Simulation summary

Task: estimate the DFT-PBE result for a (100) slab of orthorhombic AlAs$_2$Ga$_2$P (space group Imm2, #44) (6.0-Å-thick slab).
Answer: surface ionization potential (IP) 5.2 eV

Q: What does optB88-vdW give for a sheet of Al2SeS (space group P63mc) (1 layer) (remark: doubtful)?
A: The surface ionization potential (IP) is 6.4 eV.

Q: What does r2SCAN+rVV10 give for the (11-20) surface of ZnHgTe2 (space group R3m) (9.0 Å film)?
A: The surface ionization potential (IP) is 5.3 eV.

Task: estimate the DFT-PBEsol result for the (010) surface of HfMoO5 (space group Cm) (3.8 Å film).
Answer: surface ionization potential (IP) 6.8 eV

Task: estimate the r2SCAN+D3(BJ) result for a (110) slab of cubic boron monoarsenide (space group F-43m, #216) (10.2-Å-thick slab).
Answer: surface ionization potential (IP) 5.4 eV

Task: estimate the DFT-PBEsol result for a (10-10) slab of wurtzite cadmium(II) telluride (space group P6$_3$mc, #186) (8.1-Å-thick slab).
Answer: surface ionization potential (IP) 5.4 eV
Experiment gives CdTe (F-43m) a surface ionisation energy of 5.9 eV (sum of gap and electron affinity).

Q: What does r2SCAN+rVV10 give for a 2D slab of WS$_2$ (tungsten(IV) sulfide) (parallel-stacked bilayer, S on top of W) (remark: doubtful)?
A: The ionization potential (IP) is 5.5 eV.

Q: What does DFT-PBEsol give for a (010) slab of monoclinic AsIn$_3$PSb (space group Cm, #8) (8.7-Å-thick slab)?
A: The surface ionization potential (IP) is 4.9 eV.

Task: estimate the DFT (LDA) result for a (11-20) slab of trigonal AsGaIn$_2$P$_2$ (space group P3m1, #156) (8.2-Å-thick slab).
Answer: surface ionization potential (IP) 5.3 eV

Q: What does DFT-PBEsol give for the (100) surface of TaNO (space group C2/m) (12.4 Å film)?
A: The surface ionization potential (IP) is 6.9 eV.

Task: estimate the DFT (LDA) result for a (110) slab of monoclinic AlTaO$_4$ (aluminum orthotantalate) (space group C2/m, #12) (7.2-Å-thick slab).
Answer: surface ionization potential (IP) 7.5 eV

Q: What does DFT-PBE give for a sheet of InSe (+4.8% biaxial strain in its plane)?
A: The ionization potential (IP) is 5.8 eV.

Q: What does DFT (LDA) give for a 2D slab of monoclinic PtS$_2$Se$_2$Sn (space group C2/m, #12) (2 layers thick)?
A: The surface ionization potential (IP) is 5.9 eV.

Q: What does DFT-HSE06 give for a 2D slab of PbSe$_4$Sn$_3$ (remark: doubtful)?
A: The ionization potential (IP) is 4.6 eV.

Task: estimate the DFT-PBE result for a (001) slab of rock salt lead monotelluride (9.8-Å-thick slab).
Answer: surface ionization potential (IP) 4.6 eV
When PbTe (Fm-3m) is measured, the surface ionisation energy is 5 eV (sum of gap and electron affinity).

Task: estimate the DFT-PBE result for a (100) slab of tetragonal Pb$_4$S$_4$SeSn (space group I4mm, #107) (4.3-Å-thick slab).
Answer: surface ionization potential (IP) 4.8 eV

Task: estimate the DFT-PBEsol result for a (11-20) slab of trigonal ordered In$_{0.5}$Ga$_{0.5}$P (space group P3m1, #156) (6.0-Å-thick slab).
Answer: surface ionization potential (IP) 5.5 eV

Task: estimate the PBE0 result for a (001) slab of monoclinic Al$_2$Ga$_2$O$_8$Si (space group C2/m, #12) (7.5-Å-thick slab).
Answer: surface ionization potential (IP) 8.1 eV

Q: What does DFT-PBEsol give for the (100) surface of Mg5ZnO6 (space group C2/m) (19.0 Å film)?
A: The surface ionization potential (IP) is 5.0 eV.

Task: estimate the HSE06@PBE result for a (010) slab of orthorhombic Al$_2$O$_3$ (aluminum(III) oxide) (space group Pnnm, #58) (9.7-Å-thick slab).
Answer: surface ionization potential (IP) 8.8 eV

Task: estimate the DFT (LDA) result for a 2D slab of rhombohedral B$_2$CSe (space group R3m, #160) (2 layers thick) (remark: doubtful).
Answer: surface ionization potential (IP) 4.1 eV

Task: estimate the r2SCAN+rVV10 result for a (100) slab of monoclinic F$_2$GeO (space group P2$_1$/c, #14).
Answer: surface ionization potential (IP) 10.5 eV

Task: estimate the DFT-r2SCAN result for a (100) slab of tetragonal ordered Ba$_{0.5}$Sr$_{0.5}$F$_2$ (space group P4/nmm, #129) (8.4-Å-thick slab).
Answer: surface ionization potential (IP) 6.8 eV

Q: What does optB88-vdW give for a (11-20) slab of trigonal ordered InP$_{0.5}$As$_{0.5}$ (space group P3m1, #156) (6.3-Å-thick slab)?
A: The surface ionization potential (IP) is 5.4 eV.

Task: estimate the DFT-r2SCAN result for a (111) slab of fluorite-type strontium difluoride.
Answer: surface ionization potential (IP) 8.1 eV
In the lab, SrF2 (Fm-3m) shows a surface ionisation energy of 10.96 eV (printed as work function, counted from valence band top).

Task: estimate the DFT-r2SCAN result for the (001) surface of Ag4WO4 (space group I4/mmm) (9.7 Å film).
Answer: surface ionization potential (IP) 5.4 eV

Task: estimate the DFT (LDA) result for the (010) surface of Mg4ZnO5 (space group Immm) (6.3 Å film).
Answer: surface ionization potential (IP) 5.1 eV

Q: What does DFT-PBE give for a 2D slab of SbScSeTe$_2$?
A: The ionization potential (IP) is 5.2 eV.

Task: estimate the r2SCAN+rVV10 result for a (0001) slab of trigonal As$_3$Ce$_2$Cs (space group P-3m1, #164).
Answer: surface ionization potential (IP) 1.6 eV

Task: estimate the DFT-r2SCAN result for a (10-10) slab of low quartz (silicon(IV) oxide) (5.7-Å-thick slab).
Answer: surface ionization potential (IP) 9.0 eV
Measurements on SiO2 (amorphous) find a surface ionisation energy of 9.4 eV.

Q: What does DFT-PBE give for a (010) slab of monoclinic ordered Ga$_{0.75}$Al$_{0.25}$As (space group Cm, #8) (8.1-Å-thick slab)?
A: The surface ionization potential (IP) is 5.3 eV.

Task: estimate the DFT-PBE result for the (11-20) surface of CsRbI2 (space group R-3m) (5.4 Å film).
Answer: surface ionization potential (IP) 5.4 eV